Calculated properties

MnGaPaO5 (space group C2/c) / HSE06 / largest absolute integrated magnetization in any Mn atomic sphere: 3.96 μ_B
Ba3SrCa2Te6 (space group C2/m) / r²SCAN+rVV10 / nearest-neighbour Ca–Te distance: 3.23 Å / nearest-neighbour Sr–Te distance: 3.31 Å / nearest-neighbour Ba–Te distance: 3.43 Å
GaAl₄P₅ (space group I4̄) / r²SCAN+D3(BJ) / directionally averaged hole effective mass (harmonic mean): 0.337 m0
NaCa₂TcN₄ (space group Pmn2₁) / r²SCAN shifted to the HSE06 gap / optical absorption edge at 1 μm⁻¹ (direct transitions only): 3.29 eV / calculated energy difference ΔE (absorption onset minus band gap): 0.08 eV / optical absorption edge at 10 μm⁻¹ (direct transitions only): 3.38 eV / α_dir(589 nm): 0.00 per μm / ideal solar cell efficiency for a 0.5 μm thick absorber with direct absorption only: 2.3 %
Hg3ZnS4 (space group P-43m), (100) surface, ending in half a plane of Hg over 2 S, from the bulk band edges / HSE06 / surface electron affinity (EA): 4.9 eV
Ba₃(Te₂O₅)(TeO₃)Br₂ (space group Pnma) / r²SCAN shifted to the HSE06 gap / refractive index in the long-wavelength limit: 1.91 / optical dielectric constant: 3.65 / refractive index n (λ = 589 nm): 1.96 / zero-frequency electronic birefringence Δn(0): 0.053 / optical anisotropy Δn (589 nm): 0.058 / reciprocal dispersive power: 27
YGaSi2 (space group P4/mmm) / HSE06 / calculated band-gap energy: 0.0 eV
Mg₂TeS (space group R3m), electrons in the conduction band / HSE06 with spin–orbit coupling / thermopower at 600 K for a doping level of 1e+18 cm⁻³: -407 uV/K / thermopower at 600 K for a doping level of 1e+20 cm⁻³: -73 uV/K
InZrS3 (space group P-3m1), temperature: 300 / r²SCAN+rVV10 / vdW-corrected r2SCAN phonon thermal conductivity κ_ph in the direction of best heat conduction at 300 K: 10.9 W/(m·K) / mean κ_lat at 300 K with no phonon–isotope scattering (r2SCAN phonon BTE): 7.66 W/(m·K) / r2SCAN BTE 4ph share of heat-carrying phonon scattering at T = 300 K: 8.8 % / phonon MFP at 50% of cumulative κ_L at 300 K from the Boltzmann transport equation with r2SCAN: 44.4 nm / κ_lat along the a axis at 300 K from the phonon Boltzmann equation in r2SCAN: 10.93 W/(m·K) / r2SCAN lattice thermal conductivity κ_L in the b direction at 300 K from the phonon Boltzmann equation: 10.93 W/(m·K)
CH₁₄CoN₁₁O₇ (space group I4₁md) / HSE06 / calculated smallest valence-to-conduction band separation at the same k-point: 3.60 eV / calculated E_gap with SO coupling: 3.60 eV
zinc-blende aluminum arsenide, vacancy-assisted diffusion of substitutional sulfur on arsenic sites, charge state +2 / r2SCAN (remark: The guest and the vacancy have formal charges of one sign, so they may repel, and be kept together only by the definition; this method missed its lab check) / 3D migration barrier: 2.35 eV
GeS₂ (germanium disulfide) (space group P2₁/c), on the lattice of SiS2 / r²SCAN+D3(BJ) / lowest zone-centre optic mode frequency (negative when imaginary): 63.61 1/cm
PaRuP (space group P6̄m2) / r2SCAN / real permittivity ε′ at 633 nm: 12 / absorptive part ε_2 of the complex permittivity for 633 nm light: 29
Ca2Co7 (space group R-3m) / r2SCAN / average Bader charge of Ca: 1.29 e / average Bader charge of Co: -0.37 e
Ni5PdSn2 (space group I4/mmm) / PBEsol / N(E) within ~0.4 eV of E_F: 0.817 states/eV per atom / energy of mixing ΔE_mix (reference states: Pd₃Sn and Ni₃Sn, both in space group Pm3̄m): 31.16 meV atom⁻¹ / Voigt–Reuss–Hill shear modulus: 84.03 GPa / polycrystalline Young's modulus (Hill): 219.5 GPa / highest phonon frequency at q = 0 for the cell used in the calculation: 278.1 1/cm / polycrystalline Poisson's ratio ν (Hill average): 0.306
Hf2IrCu (space group Fm-3m) / PBEsol / E_f: -0.5 eV/atom